Calculated properties

r2SCAN meta-GGA predicts that Bi<sub>3</sub>TaO<sub>7</sub> (P-1) has an elastic constant C<sub>45</sub> of -19.6 GPa, an elastic constant C<sub>46</sub> of -1.4 GPa and an elastic constant C<sub>56</sub> of 9.3 GPa.

r2SCAN+U predicts that InTiF<sub>4</sub> (C2/c) has an elastic constant C<sub>44</sub> of 44.4 GPa, an elastic constant C<sub>55</sub> of 20.4 GPa, an elastic constant C<sub>66</sub> of 21.2 GPa, an elastic constant C<sub>15</sub> of 3.4 GPa, an elastic constant C<sub>25</sub> of -2.2 GPa and an elastic constant C<sub>35</sub> of -9.6 GPa.

r2SCAN meta-GGA gives BaSc<sub>2</sub>F<sub>8</sub> (C2) an elastic constant C<sub>44</sub> of 34.5 GPa, an elastic constant C<sub>55</sub> of 24.0 GPa, an elastic constant C<sub>66</sub> of 27.5 GPa, an elastic constant C<sub>15</sub> of -14.6 GPa, an elastic constant C<sub>25</sub> of -6.8 GPa and an elastic constant C<sub>35</sub> of 7.3 GPa.

r2SCAN meta-GGA predicts that V<sub>3</sub>Mo<sub>8</sub> (C2/m) has an elastic constant C<sub>46</sub> of -0.6 GPa.

r2SCAN+U gives TaMoO<sub>5</sub> (C2/c) an elastic constant C<sub>11</sub> of 541 GPa, an elastic constant C<sub>12</sub> of 54.4 GPa, an elastic constant C<sub>13</sub> of 129 GPa, an elastic constant C<sub>22</sub> of 459 GPa, an elastic constant C<sub>23</sub> of 144 GPa and an elastic constant C<sub>33</sub> of 280 GPa.

r2SCAN meta-GGA predicts that Mg5Au4Sn (P4/mmm) has an elastic constant C<sub>11</sub> of 99.1 GPa, an elastic constant C<sub>12</sub> of 67.2 GPa, an elastic constant C<sub>13</sub> of 66.9 GPa, an elastic constant C<sub>33</sub> of 88.3 GPa, an elastic constant C<sub>44</sub> of 19.9 GPa and an elastic constant C<sub>66</sub> of 45.3 GPa.

r2SCAN meta-GGA predicts that Li4Ca3Si2N6 (C2/m) has an elastic constant C<sub>46</sub> of 1.1 GPa.

r2SCAN meta-GGA gives Hf4FeNiP2 (Pm) an elastic constant C<sub>11</sub> of 312 GPa, an elastic constant C<sub>12</sub> of 110 GPa, an elastic constant C<sub>13</sub> of 89.5 GPa, an elastic constant C<sub>22</sub> of 272 GPa, an elastic constant C<sub>23</sub> of 129 GPa and an elastic constant C<sub>33</sub> of 251 GPa.

r2SCAN meta-GGA gives Ga<sub>2</sub>Si<sub>2</sub>O<sub>7</sub> (C2/m) (remark: elastically unstable) an elastic constant C<sub>44</sub> of 95.3 GPa, an elastic constant C<sub>55</sub> of 74.5 GPa, an elastic constant C<sub>66</sub> of -12.0 GPa, an elastic constant C<sub>15</sub> of 69.5 GPa, an elastic constant C<sub>25</sub> of 7.2 GPa and an elastic constant C<sub>35</sub> of 6.0 GPa.

r2SCAN meta-GGA gives Cu<sub>5</sub>Zn<sub>4</sub>Te<sub>3</sub>O<sub>18</sub> (C2/c) an elastic constant C<sub>44</sub> of 56.4 GPa, an elastic constant C<sub>55</sub> of 44.5 GPa, an elastic constant C<sub>66</sub> of 13.8 GPa, an elastic constant C<sub>15</sub> of -8.1 GPa, an elastic constant C<sub>25</sub> of 0.3 GPa and an elastic constant C<sub>35</sub> of -3.1 GPa.

r2SCAN meta-GGA gives Pd<sub>5</sub>Ag<sub>3</sub> (Fmmm) an elastic constant C<sub>11</sub> of 237 GPa, an elastic constant C<sub>12</sub> of 130 GPa, an elastic constant C<sub>13</sub> of 87.9 GPa, an elastic constant C<sub>22</sub> of 191 GPa, an elastic constant C<sub>23</sub> of 128 GPa and an elastic constant C<sub>33</sub> of 238 GPa.

r2SCAN meta-GGA predicts that MgAgSn<sub>2</sub> (P4/mmm) has an elastic constant C<sub>11</sub> of 74.6 GPa, an elastic constant C<sub>12</sub> of 61.4 GPa, an elastic constant C<sub>13</sub> of 42.3 GPa, an elastic constant C<sub>33</sub> of 96.7 GPa, an elastic constant C<sub>44</sub> of 7.4 GPa and an elastic constant C<sub>66</sub> of 14.3 GPa.

r2SCAN+rVV10 gives C<sub>16</sub>H<sub>16</sub>CdO<sub>10</sub>S (C2) an elastic constant C<sub>44</sub> of 15.0 GPa, an elastic constant C<sub>55</sub> of 8.4 GPa, an elastic constant C<sub>66</sub> of 6.6 GPa, an elastic constant C<sub>15</sub> of -2.5 GPa, an elastic constant C<sub>25</sub> of 3.1 GPa and an elastic constant C<sub>35</sub> of 2.9 GPa.

r2SCAN meta-GGA gives LaBiO2S (P21/m) an elastic constant C<sub>11</sub> of 101 GPa, an elastic constant C<sub>12</sub> of 50.9 GPa, an elastic constant C<sub>13</sub> of 47.8 GPa, an elastic constant C<sub>22</sub> of 136 GPa, an elastic constant C<sub>23</sub> of 53.6 GPa and an elastic constant C<sub>33</sub> of 135 GPa.

r2SCAN+U predicts that Ti<sub>5</sub>O<sub>8</sub> (P1) has an elastic constant C<sub>11</sub> of 284 GPa, an elastic constant C<sub>12</sub> of 129 GPa, an elastic constant C<sub>13</sub> of 142 GPa, an elastic constant C<sub>22</sub> of 270 GPa, an elastic constant C<sub>23</sub> of 137 GPa and an elastic constant C<sub>33</sub> of 285 GPa.

r2SCAN meta-GGA gives Li<sub>2</sub>MgTl (Fm-3m) an elastic constant C<sub>11</sub> of 39.5 GPa, an elastic constant C<sub>12</sub> of 25.8 GPa and an elastic constant C<sub>44</sub> of 40.7 GPa.